First-principles data

Compound & Symmetry & System & Method & Remark & Result \\
\hline
C$_{16}$H$_{22}$N$_{2}$O$_{4}$S & P1, no. 1 & - & r²SCAN+rVV10 & - & electrons per atom (filled shells, C 2p) 2.7; band centre from the valence band top (filled shells, C 2p) -5.25 eV; electrons per atom (filled shells, H 1s) 0.7; band centre from the valence band top (filled shells, H 1s) -5.43 eV; electrons per atom (filled shells, O 2p) 4.5; band centre from the valence band top (filled shells, O 2p) -4.11 eV \\
NbNiSr$_{2}$O$_{6}$ & Fm$\bar{3}$m, no. 225 & - & r2SCAN meta-GGA & - & shear modulus 63 GPa; Young's modulus 168 GPa \\
Mg2Ga2O3 & C2/m & - & r2SCAN meta-GGA & - & formation energy -2.1 eV per atom \\
VRhIr & Cmcm & - & r2SCAN meta-GGA & - & elastic constant (C44) 184 GPa; elastic constant (C55) 179 GPa; elastic constant (C66) 146 GPa \\
PtRhMoTa & Pmmm, no. 47 & - & r2SCAN meta-GGA & - & unscreened plasma energy of free electrons 6.22 eV; least unscreened plasma energy over polarisations 5.98 eV; lowest plasmon 13.71 eV; sunlight absorbed by an opaque piece 37 %; daylight through a 10 nm film 11 %; width of hyperbolic range 0.00 eV \\
Fe2RhPt2 & C2/m & - & r2SCAN meta-GGA & - & volume 14 Å³ per atom \\
As2OS2 & P-1 & - & Boltzmann equation in r²SCAN+rVV10 & - & share of the lattice thermal conductivity that is tunnelling between modes at 300 K by the Boltzmann equation in r2SCAN 11.00 %; ratio of the best direction's lattice thermal conductivity to the worst's at 300 K by the Boltzmann equation in r2SCAN 2.55; lattice thermal conductivity in its worst direction at 300 K by the Boltzmann equation in r2SCAN 1.22 W/(m K); mean width of the phonons, as a share of their frequency, at 300 K by the Boltzmann equation in r2SCAN 2.40 %; mean lattice thermal conductivity at 300 K by the Boltzmann equation in r2SCAN 2.03 W/(m K) \\
Pd$_{3}$La$_{3}$Si & C2/m, no. 12 & - & r2SCAN meta-GGA & - & field gradient Vzz (Si) 1.31 ×10²¹ V/m²; field gradient's asymmetry (Si) 0.54 \\
Cu$_{2}$SrF$_{8}$ & I422, no. 97 & - & r2SCAN meta-GGA & - & energy above hull 61 meV/atom; cohesive energy 3.81 eV/atom; density 3.80 g/cm³ \\
Zn$_{4}$AgY & F$\bar{4}$3m, no. 216 & - & r2SCAN meta-GGA & - & interband ε2 (3 eV) 12; interband ε2 (5 eV) 5.3 \\
W$_{2}$CuYO$_{8}$ & P$\bar{1}$, no. 2 & - & r2SCAN meta-GGA & - & field gradient Vzz (W) 20.3 ×10²¹ V/m²; field gradient's asymmetry (W) 0.76 \\
AgIr & Pm$\bar{3}$m, no. 221 & - & HSE06 hybrid DFT & - & calculated band gap 0.0 eV \\
Cr$_{6}$LaS$_{8}$ & R$\bar{3}$, no. 148 & - & r2SCAN meta-GGA & - & mean Bader basin volume (La) 21.9 Å³; mean Bader basin volume (Cr) 10.7 Å³; mean Bader basin volume (S) 24.0 Å³ \\
HgCdTe2 & R3m & (01-18) surface, ending in HgTe (out of HgCdTe2) over HgCdTe2, from the bulk band edges & r²SCAN+rVV10 & - & surface ionization energy 5.3 eV \\
SnPbMgSe$_{3}$ & P3m1, no. 156 & (11$\bar{2}$0) slab, slab thickness = 6.2 Å & HSE06 hybrid DFT & - & calculated band gap 0.9 eV \\
AlZn$_{2}$AgS$_{4}$ & I$\bar{4}$2m, no. 121 & - & DFT (PBEsol) & - & bulk modulus 77 GPa \\
perovskite VGdO$_{3}$ & - & - & r²SCAN+U & - & calculated least direct gap 0.93 eV \\
PtSr$_{2}$Sb$_{2}$ & C2/m, no. 12 & - & r²SCAN+rVV10 & - & resistivity times mean free path along worst axis 67.5 ×10⁻¹⁶ Ω m² \\
Hf2ZrNbS8 & P3m1 & - & HSE06+D3(BJ) & - & density of states within about 0.4 eV of the Fermi level 0.146 states/eV per atom \\
Si(001) covered by La$_{3}$In & - & - & r²SCAN with HSE06 band edges & this method failed its lab check & electron barrier 0.10 eV; hole barrier 1.02 eV \\
Au$_{4}$AgCu & Cmmm, no. 65 & - & r2SCAN meta-GGA & - & nearest neighbours (Cu–Au) 2.77 Å; nearest neighbours (Ag–Au) 2.78 Å \\
Rb$_{2}$SeCl$_{6}$ & Fm$\bar{3}$m, no. 225 & - & r²SCAN+rVV10 & - & formation energy -1.4 eV per atom \\
ordered CdSn$_{0.5}$Si$_{0.5}$As$_{2}$ & I$\bar{4}$2m, no. 121 & - & r²SCAN+rVV10 & - & interband ε2 (0.5 eV) 3.6; interband ε2 (0.75 eV) 4.6; interband ε2 (1 eV) 6.3; interband ε2 (1.25 eV) 4.5; interband ε2 (1.5 eV) 4.2; interband ε2 (2 eV) 4.9 \\
AlVIr$_{2}$ & P4/mmm, no. 123 & - & r²SCAN + spin-orbit coupling & - & magnetic anisotropy constant 1.61 MJ/m³; magnetic anisotropy energy 0.55 meV per magnetic atom \\
lanthanum vanadium trioxide & Imma, no. 74 & - & HSE12 & - & magnetic moment 0.0 μB per atom \\
FeVZr & Imma, no. 74 & - & r2SCAN meta-GGA & - & interband ε2 (0.5 eV) 44; interband ε2 (0.75 eV) 42; interband ε2 (1 eV) 35; interband ε2 (1.25 eV) 34; interband ε2 (1.5 eV) 37; interband ε2 (2 eV) 30 \\
SrSnTc2O6 & R3 & - & HSE06 hybrid DFT & - & calculated least direct gap 2.48 eV; density 6.65 g/cm³; energy above competing phases 116 meV/atom \\
CrFr$_{2}$H$_{4}$F$_{10}$ & P2$_{1}$/c, no. 14 & - & r²SCAN+U & - & energy above hull 0.0 meV/atom; density 4.41 g/cm³; formation energy with spin-orbit coupling -2.367 eV/atom \\
BaS$_{3}$(100)/Rb$_{2}$TeCl$_{6}$(111) interface & - & - & r²SCAN+rVV10 & - & work of separation 0.259 J/m²; shortest distance across 3.18 Å; interface dipole 1.06 eV \\
W$_{2}$Ta$_{5}$Ti & I4/mmm, no. 139 & - & r2SCAN meta-GGA & - & field gradient Vzz (Ti) 0.38 ×10²¹ V/m²; field gradient's asymmetry (Ti) 0.00; quadrupole coupling size (Ti) 2.30 MHz; highest NQR line (Ti) 0.492 MHz; field gradient Vzz (W) -2.33 ×10²¹ V/m²; field gradient's asymmetry (W) 0.00 \\
AuAgCa$_{2}$As$_{2}$ & P$\bar{6}$m2, no. 187 & (11$\bar{2}$0) slab, slab thickness = 8.8 Å & HSE06 hybrid DFT & - & surface electron affinity 3.3 eV \\
AuCdCsS$_{2}$ & Cmme, no. 67 & - & r²SCAN + spin-orbit coupling & - & valence spin splitting 0.00 meV; valence spin splitting coefficient α 0.00 eV Å; conduction spin splitting 0.00 meV; conduction spin splitting coefficient α 0.00 eV Å \\